First-principles data

Formula, Symmetry, System, observed, Functional, Remark, Result
CaIr2Al10, Cmcm, -, -, r2SCAN, -, σ_abs/V for a small spherical nanoparticle in water at λ = 400–700 nm 9.3 μm²/μm³; σ_abs/V for a small spherical nanoparticle in water at λ = 700–1350 nm 3.2 μm²/μm³
InGaZnO₄, P2/m, "Sn substituting for In paired with N substituting for O (Sn_In–N_O), an ordered alloy", -, HSE06, shallow levels aren't counted, minimum stable charge 0 e
Ba₄CaCu₂V₄F₂₈, C2, -, -, r2SCAN+U, -, rigidity modulus 13 GPa; elastic modulus (E) 35 GPa
GaPO2S2, C2, -, -, r2SCAN, -, C44 26.3 GPa; C55 23.4 GPa; C66 33.1 GPa; C15 -4.0 GPa; C25 -0.6 GPa; C35 -6.8 GPa
LuWO₄, I4₁/a, -, -, r2SCAN+U, -, energy above the convex hull 38 meV per atom; volumetric mass density 9.76 g/cm3
ordered Ba₀.₅Ca₀.₅Te, R-3m, -, -, r2SCAN+rVV10, -, unsigned quadrupole coupling constant (QCC) of Ca 0.345 MHz; highest NQR transition frequency for Ca 0.074 MHz; EFG Vzz (Te) -0.84 ×10²¹ V/m²; asymmetry parameter of the electric field gradient at Te 0.00
AlP–GaP heterointerface grown on AlAs₀.₃₆P₀.₆₄(001), -, -, the interface of AlP with GaP (zincblende): valence band offset 0.55 eV (GaP's edge is the higher), HSE06+SOC, -, conduction band offset Ec(second layer) − Ec(first layer) 0.454 eV; valence band offset Ev(first layer) − Ev(second layer) -0.634 eV; computed band gap Eg of the first layer 2.11 eV; computed band gap Eg of the second layer 1.93 eV
TiNi₅Zn₄, P4/mmm, -, -, r2SCAN, -, slope of ln(magnetic moment) vs. ln(volume) 0.99; B 169 GPa